CaZn11Ge [C2/m] | DFT-r2SCAN | unscreened free-carrier plasma energy ħω_p 5.71 eV | smallest eigenvalue of the unscreened plasma frequency tensor 5.04 eV | lowest plasmon energy 12.34 eV | localized surface plasmon resonance quality factor −ε_1/ε_2 at 633 nm 0.72 | solar absorptance of an opaque sample 23 % | VLT (10 nm film) 12 %
La2CuAu3Ge4 [P-4m2] | DFT-r2SCAN | unscreened free-carrier plasma energy ħω_p 4.23 eV | smallest eigenvalue of the unscreened plasma frequency tensor 3.28 eV | lowest plasmon energy 13.29 eV | solar absorptance of an opaque sample 43 % | VLT (10 nm film) 23 % | width of the hyperbolic region 0.00 eV
La2Mg15Zn2 [R-3m] | DFT-r2SCAN | unscreened free-carrier plasma energy ħω_p 3.01 eV | smallest eigenvalue of the unscreened plasma frequency tensor 2.92 eV | lowest plasmon energy 10.72 eV | localized surface plasmon resonance quality factor −ε_1/ε_2 at 633 nm 0.92 | solar absorptance of an opaque sample 28 % | VLT (10 nm film) 21 %
TaNb2Au [Cmmm] | DFT-r2SCAN | unscreened free-carrier plasma energy ħω_p 5.42 eV | smallest eigenvalue of the unscreened plasma frequency tensor 4.57 eV | lowest plasmon energy 15.60 eV | localized surface plasmon resonance quality factor −ε_1/ε_2 at 633 nm 0.43 | solar absorptance of an opaque sample 34 % | VLT (10 nm film) 21 %
YPdGa6 [P4/mmm] | DFT-r2SCAN | unscreened free-carrier plasma energy ħω_p 5.12 eV | smallest eigenvalue of the unscreened plasma frequency tensor 3.68 eV | lowest plasmon energy 14.31 eV | localized surface plasmon resonance quality factor −ε_1/ε_2 at 633 nm 0.09 | solar absorptance of an opaque sample 34 % | VLT (10 nm film) 17 %
La2RuOsP2O2 [P-4m2] | DFT-r2SCAN | unscreened free-carrier plasma energy ħω_p 2.67 eV | smallest eigenvalue of the unscreened plasma frequency tensor 0.31 eV | lowest plasmon energy 16.24 eV | solar absorptance of an opaque sample 63 % | VLT (10 nm film) 34 % | width of the hyperbolic region 0.38 eV
BaPd6Ge4 [P-6m2] | DFT-r2SCAN | unscreened free-carrier plasma energy ħω_p 3.63 eV | smallest eigenvalue of the unscreened plasma frequency tensor 2.95 eV | lowest plasmon energy 13.08 eV | localized surface plasmon resonance quality factor −ε_1/ε_2 at 633 nm 0.06 | solar absorptance of an opaque sample 41 % | VLT (10 nm film) 32 %
Ba7Pd2In2 [Cmmm] | DFT-r2SCAN | unscreened free-carrier plasma energy ħω_p 2.12 eV | smallest eigenvalue of the unscreened plasma frequency tensor 1.80 eV | lowest plasmon energy 8.30 eV | localized surface plasmon resonance quality factor −ε_1/ε_2 at 633 nm 0.12 | solar absorptance of an opaque sample 52 % | VLT (10 nm film) 45 %
HfRuPtZn [F-43m] | DFT-r2SCAN | unscreened free-carrier plasma energy ħω_p 2.55 eV | lowest plasmon energy 15.00 eV | localized surface plasmon resonance quality factor −ε_1/ε_2 at 633 nm 0.08 | solar absorptance of an opaque sample 45 % | VLT (10 nm film) 31 % | average interband dielectric loss factor ε″ over the 800–2500 nm band 44
BaAu2Ga3 [C2/m] | DFT-r2SCAN | unscreened free-carrier plasma energy ħω_p 4.14 eV | smallest eigenvalue of the unscreened plasma frequency tensor 2.55 eV | lowest plasmon energy 11.74 eV | localized surface plasmon resonance quality factor −ε_1/ε_2 at 633 nm 0.56 | solar absorptance of an opaque sample 35 % | VLT (10 nm film) 29 %
YZn4Ga2 [Cmmm] | DFT-r2SCAN | unscreened free-carrier plasma energy ħω_p 6.04 eV | smallest eigenvalue of the unscreened plasma frequency tensor 5.82 eV | lowest plasmon energy 13.76 eV | localized surface plasmon resonance quality factor −ε_1/ε_2 at 633 nm 0.04 | solar absorptance of an opaque sample 36 % | VLT (10 nm film) 15 %
Ni3Pd2In8 [Cmmm] | DFT-r2SCAN | unscreened free-carrier plasma energy ħω_p 6.03 eV | smallest eigenvalue of the unscreened plasma frequency tensor 5.76 eV | lowest plasmon energy 12.15 eV | localized surface plasmon resonance quality factor −ε_1/ε_2 at 633 nm 0.14 | solar absorptance of an opaque sample 32 % | VLT (10 nm film) 28 %
ThPo2Cl2 [C2/m] | r²SCAN+rVV10 | unscreened free-carrier plasma energy ħω_p 3.63 eV | smallest eigenvalue of the unscreened plasma frequency tensor 0.13 eV | lowest plasmon energy 3.79 eV | transparency bandwidth above the plasmon resonance 0.00 eV | solar absorptance of an opaque sample 61 %
Ba2YZrO6 [Fm-3m] | DFT-r2SCAN | unscreened free-carrier plasma energy ħω_p 1.88 eV | lowest plasmon energy 1.06 eV | transparency bandwidth above the plasmon resonance 4.43 eV | solar absorptance of an opaque sample 83 % | VLT (10 nm film) 96 % | average interband dielectric loss factor ε″ over the 800–2500 nm band 0.53
Ca6RhAu2 [P-62m] | DFT-r2SCAN | unscreened free-carrier plasma energy ħω_p 2.54 eV | smallest eigenvalue of the unscreened plasma frequency tensor 2.38 eV | lowest plasmon energy 3.38 eV | transparency bandwidth above the plasmon resonance 0.00 eV | localized surface plasmon resonance quality factor −ε_1/ε_2 at 633 nm 0.64 | solar absorptance of an opaque sample 38 %
LiSrMgAu2 [I-4m2] | DFT-r2SCAN | unscreened free-carrier plasma energy ħω_p 4.99 eV | smallest eigenvalue of the unscreened plasma frequency tensor 4.51 eV | lowest plasmon energy 7.61 eV | localized surface plasmon resonance quality factor −ε_1/ε_2 at 633 nm 0.87 | solar absorptance of an opaque sample 28 % | VLT (10 nm film) 41 %
TiRhIrCu [F-43m] | DFT-r2SCAN | unscreened free-carrier plasma energy ħω_p 4.82 eV | lowest plasmon energy 9.60 eV | solar absorptance of an opaque sample 40 % | VLT (10 nm film) 16 % | average interband dielectric loss factor ε″ over the 800–2500 nm band 34
Mg4Pd4Pt5 [I4/m] | DFT-r2SCAN | unscreened free-carrier plasma energy ħω_p 3.88 eV | smallest eigenvalue of the unscreened plasma frequency tensor 3.75 eV | localized surface plasmon resonance quality factor −ε_1/ε_2 at 633 nm 0.45 | solar absorptance of an opaque sample 34 % | VLT (10 nm film) 22 % | width of the hyperbolic region 0.00 eV
Y4C2O [Imma] | DFT-r2SCAN | unscreened free-carrier plasma energy ħω_p 1.46 eV | smallest eigenvalue of the unscreened plasma frequency tensor 1.34 eV | lowest plasmon energy 13.38 eV | solar absorptance of an opaque sample 66 % | VLT (10 nm film) 51 % | width of the hyperbolic region 0.00 eV
TiMnPtGa [F-43m] | DFT-r2SCAN | unscreened free-carrier plasma energy ħω_p 2.16 eV | lowest plasmon energy 15.10 eV | solar absorptance of an opaque sample 47 % | VLT (10 nm film) 18 % | average interband dielectric loss factor ε″ over the 800–2500 nm band 25
PtCu2Ga2 [C2/m] | DFT-r2SCAN | unscreened free-carrier plasma energy ħω_p 6.53 eV | smallest eigenvalue of the unscreened plasma frequency tensor 5.68 eV | lowest plasmon energy 16.63 eV | localized surface plasmon resonance quality factor −ε_1/ε_2 at 633 nm 0.44 | solar absorptance of an opaque sample 33 % | VLT (10 nm film) 25 %
SrPd2Bi [R-3m] | r²SCAN+rVV10 | unscreened free-carrier plasma energy ħω_p 4.57 eV | smallest eigenvalue of the unscreened plasma frequency tensor 1.96 eV | lowest plasmon energy 10.37 eV | localized surface plasmon resonance quality factor −ε_1/ε_2 at 633 nm 0.41 | solar absorptance of an opaque sample 47 % | VLT (10 nm film) 48 %
RuPdAs [F-43m] | DFT-r2SCAN | unscreened free-carrier plasma energy ħω_p 5.74 eV | lowest plasmon energy 12.74 eV | localized surface plasmon resonance quality factor −ε_1/ε_2 at 633 nm 0.26 | solar absorptance of an opaque sample 42 % | VLT (10 nm film) 32 % | average interband dielectric loss factor ε″ over the 800–2500 nm band 23
Pd2CuZn [Fm-3m] | DFT-r2SCAN | unscreened free-carrier plasma energy ħω_p 5.87 eV | localized surface plasmon resonance quality factor −ε_1/ε_2 at 633 nm 0.49 | solar absorptance of an opaque sample 37 % | VLT (10 nm film) 28 % | average interband dielectric loss factor ε″ over the 800–2500 nm band 26
SrCaPd2Ga2 [P-3m1] | DFT-r2SCAN | unscreened free-carrier plasma energy ħω_p 5.56 eV | smallest eigenvalue of the unscreened plasma frequency tensor 3.34 eV | lowest plasmon energy 11.31 eV | localized surface plasmon resonance quality factor −ε_1/ε_2 at 633 nm 1.9 | solar absorptance of an opaque sample 30 %
CaCoIr [Imma] | DFT-r2SCAN | unscreened free-carrier plasma energy ħω_p 4.45 eV | smallest eigenvalue of the unscreened plasma frequency tensor 3.65 eV | lowest plasmon energy 11.70 eV | localized surface plasmon resonance quality factor −ε_1/ε_2 at 633 nm 0.13 | solar absorptance of an opaque sample 40 % | VLT (10 nm film) 21 %
HfMoAg [P4/nmm] | DFT-r2SCAN | unscreened free-carrier plasma energy ħω_p 4.40 eV | smallest eigenvalue of the unscreened plasma frequency tensor 3.90 eV | lowest plasmon energy 12.05 eV | solar absorptance of an opaque sample 44 % | VLT (10 nm film) 14 % | width of the hyperbolic region 0.00 eV
ZrNi4Rh [F-43m] | DFT-r2SCAN | unscreened free-carrier plasma energy ħω_p 3.08 eV | lowest plasmon energy 9.37 eV | localized surface plasmon resonance quality factor −ε_1/ε_2 at 633 nm 0.14 | solar absorptance of an opaque sample 36 % | VLT (10 nm film) 18 % | average interband dielectric loss factor ε″ over the 800–2500 nm band 66
Sr2Pd4AgIn3 [P-4m2] | DFT-r2SCAN | unscreened free-carrier plasma energy ħω_p 4.77 eV | smallest eigenvalue of the unscreened plasma frequency tensor 3.77 eV | lowest plasmon energy 10.10 eV | localized surface plasmon resonance quality factor −ε_1/ε_2 at 633 nm 1.3 | solar absorptance of an opaque sample 30 % | VLT (10 nm film) 47 %
Sr2PtGa4Sn2 [I4/mmm] | DFT-r2SCAN | unscreened free-carrier plasma energy ħω_p 4.21 eV | smallest eigenvalue of the unscreened plasma frequency tensor 4.15 eV | lowest plasmon energy 13.02 eV | localized surface plasmon resonance quality factor −ε_1/ε_2 at 633 nm 0.14 | solar absorptance of an opaque sample 38 % | VLT (10 nm film) 19 %
NbMo [Cmmm] | DFT-r2SCAN | unscreened free-carrier plasma energy ħω_p 8.17 eV | smallest eigenvalue of the unscreened plasma frequency tensor 7.96 eV | lowest plasmon energy 11.10 eV | localized surface plasmon resonance quality factor −ε_1/ε_2 at 633 nm 0.19 | solar absorptance of an opaque sample 31 % | VLT (10 nm film) 14 %
KPd2Bi2 [C2/m] | r²SCAN+rVV10 | unscreened free-carrier plasma energy ħω_p 3.93 eV | smallest eigenvalue of the unscreened plasma frequency tensor 3.23 eV | lowest plasmon energy 10.82 eV | solar absorptance of an opaque sample 48 % | VLT (10 nm film) 33 % | width of the hyperbolic region 0.00 eV